Calculated properties

r²SCAN+U+rVV10 gives MnZrF6·5H2O [C2] a spontaneous electric polarisation (P_s) of 0.7 μC/cm2, an upper bound on the polarization switching barrier of 38.5 meV/atom, an upper bound on the polar well depth of 30.1 meV/atom and a total-energy difference E(nonpolar reference) − E(polar) of 30.1 meV/atom.

r²SCAN+U gives NaYCoWO₆ [#4] a spontaneous electric polarisation (P_s) of 20.1 μC/cm2 and an upper bound on the polarization switching barrier of 38.0 meV/atom.

r²SCAN+U predicts that CoSnO₃ (cobalt metastannate) [#161] has a spontaneous electric polarisation (P_s) of 67.7 μC/cm2 and an upper bound on the polarization switching barrier of 86.6 meV/atom.

r²SCAN predicts that NaVO₂F₂ [#4] has a spontaneous electric polarisation (P_s) of 17.6 μC/cm2, an upper bound on the polarization switching barrier of 1.1 meV/atom, an upper bound on the polar well depth of 1.1 meV/atom, an upper limit of the intrinsic coercive field of 1.2 MV/cm and a total-energy difference E(nonpolar reference) − E(polar) of 1.1 meV/atom.

r²SCAN+rVV10 predicts that Hg₂CdSeS₂ [#36] has a spontaneous electric polarisation (P_s) of 51.2 μC/cm2, an upper bound on the polarization switching barrier of 84.2 meV/atom, an upper bound on the polar well depth of 84.2 meV/atom, an upper limit of the intrinsic coercive field of 16.9 MV/cm and a total-energy difference E(nonpolar reference) − E(polar) of 84.2 meV/atom.